* CuPdO₂ (Pmna, no. 53): r2SCAN slowest magnon speed 24 km/s